First-principles data

We ran HSE06 hybrid DFT on a pair made of the O vacancy and an interstitial H atom in rutile (TiO2) (remark: sensitive to the host's soft mode; v_O–H_i(+3) may not be converged) and found that its binding energy (positive means attraction) for Fermi level at the host's own trapped hole's level is -0.04 eV and its binding energy (positive means attraction) for Fermi level in the middle of the gap is -0.04 eV.
We ran HSE06 with spin–orbit coupling on p-type carriers in LiB2N2H11 (P21/c, #14) and found that its Seebeck coefficient at 600 K and a carrier concentration of 1e+18 cm⁻³ is 806 uV/K, its Seebeck coefficient at 600 K and a carrier concentration of 1e+19 cm⁻³ is 608 uV/K, its Seebeck coefficient at 600 K and a carrier concentration of 1e+20 cm⁻³ is 409 uV/K and its Seebeck coefficient at 600 K and a carrier concentration of 1e+21 cm⁻³ is 212 uV/K.
We ran r2SCAN meta-GGA on Sm2Mo2C3 (C2/m) and found that its bulk modulus is 159 GPa.
We ran r2SCAN meta-GGA on Sr2Zn3InAl4 (P-4m2) and found that its mean interband ε″ (800–2500 nm) is 19.
We ran r2SCAN meta-GGA on InCo2Y3 (P4/mmm, #123) and found that its modulus of the indium nuclear quadrupole coupling e²Qq/h is 170 MHz and its In NQR frequency ν_NQR (highest line) is 28.4 MHz.
When δ-TiN is calculated with linear response in PBEsol, the electron-phonon coupling constant is 0.66.
When Rb2Ni(SO4)2·6H2O (P21/c) is calculated with r2SCAN+U shifted to the HSE06 gap, the long-wavelength refractive index is 1.51, the high-frequency dielectric constant is 2.28, the refractive index at 589 nm is 1.52, the long-wavelength refractive-index anisotropy is 0.011, the double refraction for 589 nm light is 0.011 and the Abbe's number is 84. Experimentally, it has a refractive index of 1.5062 (single crystal, at 434 nm, middle principal value) and a size of the birefringence of 0.0157 (monoclinic Tutton's salt, single crystal, at 589 nm).
We ran r2SCAN meta-GGA on Ca8N4S (F-43m, #216) (T/K = 300) and found that its upper cut-off frequency enclosing 50% of the integrated spectral thermal conductivity κ(ω) for 100 nm grains is 65 cm-1 and its upper cut-off frequency enclosing 90% of the integrated spectral thermal conductivity κ(ω) for 100 nm grains is 184 cm-1.
We ran r2SCAN with spin–orbit coupling on holes in InSbTe3 (P21/m) (remark: The undoped crystal's own electrons and holes change the coefficient by 10 μV/K or more up to 10²⁰ per cm³ at 300 K, up to 10²¹ at 600 K and up to 10²¹ at 900 K, and the second set's often at heavier doping and lower temperature too. Those values, of which some even have their sign reversed, hang on the overlap, and on giving electrons and holes the same relaxation time. r2SCAN can close a real gap. HSE06 gives these bands no gap) and found that its Seebeck coefficient at 300 K and a carrier concentration of 1e+18 cm⁻³ is 1 uV/K, its Seebeck coefficient at 300 K and a carrier concentration of 1e+19 cm⁻³ is 6 uV/K, its Seebeck coefficient at 300 K and a carrier concentration of 1e+20 cm⁻³ is 40 uV/K and its Seebeck coefficient at 300 K and a carrier concentration of 1e+21 cm⁻³ is 42 uV/K.
When a P63/mmc nickel antimonide (10-10)/P63/mmc magnesium (10-10) stack is calculated with r2SCAN+rVV10, the W_sep is 1.85 J m⁻², the minimum interfacial distance is 2.70 Å and the Φ(film) − Φ(substrate) is 1.18 eV.
When FeRh3 (I4/mmm) is calculated with r2SCAN meta-GGA (remark: metallic, and in good metals electrons carry most of the heat), the K/μ is 1.99, the speed of longitudinal sound waves is 6.02 km/s, the transverse sound velocity is 3.30 km/s, the v_m is 3.68 km/s, the T_Debye is 461 K and the lower limit of lattice thermal conductivity is 1.2 W m⁻¹ K⁻¹.
We ran r2SCAN+rVV10 on the neutral Al vacancy in NbAlMg4O8 (F-43m, #216) (56-atom supercell, elemental reference states) and found that its defect formation enthalpy ΔH_f is 13.7 eV.